Simulation summary

compound	symmetry	system	functional	remark	result	observed
BaCu2CrS4	I222	-	DFT-r2SCAN	has imaginary modes	largest imaginary phonon frequency -40 cm^-1	-
BiCoO(AsO4)	P-1	-	r2SCAN+U	-	formation energy per atom -1.48 eV atom⁻¹	-
Eu2H3Br	P-3m1	-	r2SCAN+SOC	-	μ_orb of Eu (spins ∥ a) -0.055 μB	-
melt-quenched amorphous Al19.6Y11.2Si7.7O61.5	-	-	a learned potential	-	mass density ρ_m 3.518 g/cm3; atomic number density ρ_0 77.858 atoms/nm³; average cation coordination number 4.905	-
C8H10F3N3O3	P-1	-	r2SCAN+rVV10	-	elastic stiffness constant C45 -1.7 GPa; elastic stiffness constant C46 0.0 GPa; elastic stiffness constant C56 -1.4 GPa	-
delafossite EuCuO2	-	-	DFT-r2SCAN	-	volume magnetization μ_0M 1.07 T; spin polarization at E_F 100 %	-
ordered SnAs0.5P0.5	Amm2	-	DFT-r2SCAN	-	imaginary dielectric function ε_2 (interband only) at 0.5 eV 2.2; imaginary dielectric function ε_2 (interband only) at 0.75 eV 1.2; imaginary dielectric function ε_2 (interband only) at 1 eV 1.0; imaginary dielectric function ε_2 (interband only) at 1.25 eV 1.3; imaginary dielectric function ε_2 (interband only) at 1.5 eV 4.2; imaginary dielectric function ε_2 (interband only) at 2 eV 24	-
SrLa2Te4	I-42d	calculated at 300 K	r2SCAN+rVV10	-	median heat-carrier MFP 11 nm; median group velocity of heat-carrying phonons 1.7 km/s; τ_median of heat-conducting phonons 6.5 ps	-
Cs4CdNi3F12	R-3m	calculated at 300 K	r2SCAN+U	-	median heat-carrier MFP 18 nm; median group velocity of heat-carrying phonons 2.0 km/s; τ_median of heat-conducting phonons 8.9 ps	-
Y6GeAs2Se3	C2/m	-	DFT-r2SCAN	-	imaginary dielectric function ε_2 (interband only) at 0.5 eV 1.9; imaginary dielectric function ε_2 (interband only) at 0.75 eV 0.58; imaginary dielectric function ε_2 (interband only) at 1 eV 0.64; imaginary dielectric function ε_2 (interband only) at 1.25 eV 1.6; imaginary dielectric function ε_2 (interband only) at 1.5 eV 2.4; imaginary dielectric function ε_2 (interband only) at 2 eV 5.8	-
KEu(SO4)2·H2O	P21/c	-	DFT-HSE06	-	calculated band gap 2.93 eV	-
Mn2Co4GaSi	R-3m	-	DFT-r2SCAN	-	bulk modulus B_0 218 GPa	-
Fe8Ga	R-3	-	DFT-r2SCAN	-	bulk modulus B_0 165 GPa	-
RbSrBO3	P63/mmc	-	DFT-r2SCAN	-	r2SCAN band gap without spin-orbit coupling 3.76 eV	-
MnTiO3	Cmcm	-	r2SCAN+U	-	E_hull 86 meV atom⁻¹; D_calc 3.27 g/cm3	MnTiO3 (ilmenite, R-3): density 4.603 g/cm³ (X-ray)
GaP2	Pa-3	-	r2SCAN+D3(BJ)-ATM+SOC	doubtful	electronic density of states near the Fermi level (within about 0.4 eV) 0.400 states/eV per atom	-
LiSrPu2N4	Cmcm	-	DFT-r2SCAN	-	Li–N nearest-neighbor distance 1.94 Å; Pu–N nearest-neighbor distance 2.20 Å; Sr–N nearest-neighbor distance 2.68 Å	-
HgHf2Ti	P4/mmm	on the lattice of MgHf2Ti	DFT-r2SCAN	-	mean NN distance 3.012 Å; average distance from the Hg site to its 12 nearest neighbors 3.173 Å	-
MgB13H11	C2/m	-	DFT-r2SCAN	-	D_calc 0.95 g/cm3; signed distance to the hull of all other phases (positive above) 19 meV atom⁻¹; E_coh per atom 4.55 eV atom⁻¹	-
cubic ZnS(110) with a tetragonal FePd(100) overlayer	-	-	r2SCAN+rVV10	-	minimum distance across the interface d_min 2.29 Å; interface dipole barrier -0.683 eV	-
K2S5	P212121	-	DFT-HSE06	-	calculated minimum direct energy gap 2.75 eV; calculated energy gap including spin-orbit interaction 2.67 eV	-
Ti4ZnC3	P63/mmc	-	DFT-r2SCAN	-	real part of the dielectric function at 633 nm 7.4; imaginary permittivity ε″ at 633 nm 13	-
La2CoMnO6	P21/c	(010) slab, thickness t = 10.8 Å	DFT-r2SCAN	-	E_vac − E_CBM 4.27 eV	-
GeBr3Cl	Pmn21	-	r2SCAN+SOC	-	r2SCAN+SOC band gap 3.49 eV	-